Calculations on CdSn2S3 (space group I4/mmm) (I4mm-ordered) with PET-OMat-S (machine-learned potential) (remark: doubtful: it includes the strain energy of another functional's geometry) yield an energy relative to the ordered I4/mmm structure of 0.030 meV atom⁻¹.